When orthorhombic intermetallic Fe₅Ni₆Cu in Cmmm is calculated with EAM (force field), the volume of the unit cell is 272.6 Å³ and the number of formula units Z is 2.
When Mg4Sn2SiGeN8 in P1 is calculated with GGA-PBEsol, the volume of the unit cell is 200.6 Å³, the number of atoms in the cell is 16 and the volume per atom is 12.53 Å³.
When zinc-blende BeSe in F-43m is calculated with PBE+D3(BJ)+SOC, the volume of the unit cell (Z = 4) is 135.9 Å³ and the volume per atom is 16.99 Å³.
When orthorhombic intermetallic PrFe₆Sn₆ in Cmcm is calculated with GGA-PBE, the volume of the unit cell (52 atoms) is 932.4 Å³ and the volume per atom is 17.93 Å³.
When 2H-SnS₂ in P-3m1 is calculated with optB88-vdW, the volume of the unit cell (Z = 1) is 70.44 Å³.
We ran GGA-PBEsol on sphalerite-type CuF and found that its volume of the unit cell is 109.2 Å³ and its number of atoms in the cell is 8.
When monoclinic W₂Nb₂Si₃Ge in Pm is calculated with r²SCAN, the volume of the unit cell is 125.6 Å³ and the number of atoms in the cell is 8.
We ran r²SCAN on trigonal BaSc₆Se₉ (barium scandium selenide) in P-31m and found that its volume of the unit cell (16 atoms) is 425.1 Å³.
When trigonal KAgBr₂ (potassium silver bromide) in P-3m1 is calculated with GGA-PBEsol, the volume of the unit cell is 112.5 Å³ and the number of formula units Z is 1.
We ran SOGGA11 on monoclinic BaSbAsP in Cm and found that its volume of the unit cell (16 atoms) is 464.6 Å³.
When Y2Pt6B in Fm-3m is calculated with GGA-PBEsol, the volume of the unit cell (36 atoms) is 575.9 Å³.
We ran r2SCAN+rVV10 on Sc2NbVN4 in P-6m2 and found that its volume of the unit cell is 81.60 Å³ and its number of formula units Z is 1.
We ran r2SCAN+rVV10 on monoclinic C₈H₂₀Br₄N₂Pb in P2₁/c and found that its volume of the unit cell is 823.9 Å³ and its number of atoms in the cell is 70.
We ran r²SCAN on orthorhombic PbCu₂TeSe₂ in Imm2 and found that its volume of the unit cell is 313.0 Å³ and its number of formula units Z is 2.
When rhombohedral Sc₂AsPO₆ in R3m is calculated with SOGGA11, the volume of the unit cell (hexagonal axes, 30 atoms) is 471.5 Å³.
We ran r²SCAN on SrCu3O3 in Amm2 and found that its volume of the unit cell (14 atoms) is 218.8 Å³.
When trigonal GaAlPSb in P3m1 is calculated with GGA-PBEsol, the volume of the unit cell is 98.05 Å³ and the number of formula units Z is 1.
When monoclinic Bi₂CoMnO₆ (bismuth cobalt manganese oxide) in P2₁/c is calculated with r2SCAN+U, the volume of the unit cell (20 atoms) is 236.4 Å³ and the volume per atom is 11.82 Å³.
When cubic Sc₃GaN (scandium gallium nitride) in Pm-3m is calculated with HSE, the volume of the unit cell is 83.25 Å³, the number of formula units Z is 1 and the volume per atom is 16.65 Å³.
When tetragonal intermetallic TaRuNiCu in I-4m2 is calculated with optB88-vdW, the volume of the unit cell is 109.4 Å³ and the number of atoms in the cell is 8.
When trigonal MnNbI₆ (manganese niobium iodide) in P312 is calculated with r2SCAN+U+rVV10, the volume of the unit cell is 292.1 Å³ and the number of atoms in the cell is 8.
When orthorhombic TiTa₂B₄ (titanium tantalum boride) in Immm is calculated with r²SCAN, the volume of the unit cell is 141.3 Å³, the number of atoms in the cell is 14 and the volume per atom is 10.09 Å³.
When monoclinic InGaAl₂O₆ (indium gallium aluminum oxide) in Cm is calculated with GGA-PBE, the volume of the unit cell is 223.8 Å³ and the number of atoms in the cell is 20.
We ran r²SCAN on Ti4CuZn5 in P4/mmm and found that its volume of the unit cell (Z = 1) is 147.8 Å³.
We ran GGA-PBEsol on triclinic MgH₂MoO₅ in P-1 and found that its volume of the unit cell (18 atoms) is 210.6 Å³ and its volume per atom is 11.70 Å³.
When cubic intermetallic V₇Pt in Im-3m is calculated with MACE-MPA-0 (machine-learned potential), the volume of the unit cell (16 atoms) is 217.2 Å³.
When tetragonal intermetallic TiCoPtGa in I-4m2 is calculated with r²SCAN, the volume of the unit cell (8 atoms) is 108.3 Å³.
We ran GGA-PBEsol on monoclinic Ba₂WRe₂O₁₂ (barium tungsten rhenium oxide) in C2/c and found that its volume of the unit cell is 1205 Å³, its number of formula units Z is 4 and its volume per atom is 17.72 Å³.
When trigonal GaTiTeSeSCl in P-3m1 is calculated with r2SCAN+D4, the volume of the unit cell is 302.0 Å³ and the number of atoms in the cell is 12.
When Cu2CdGeSe2S2 in P1 is calculated with GGA-PBEsol, the volume of the unit cell (Z = 1) is 167.8 Å³.
When trigonal MgZn₃O₄ (magnesium zinc oxide) in P3m1 is calculated with PET-OMat-S+D3(BJ) (machine-learned potential), the volume of the unit cell is 96.62 Å³ and the number of formula units Z is 1.
When tetragonal intermetallic TiPd₂ in I4/mmm is calculated with PET-OMAD-S (machine-learned potential), the volume of the unit cell (Z = 2) is 89.40 Å³.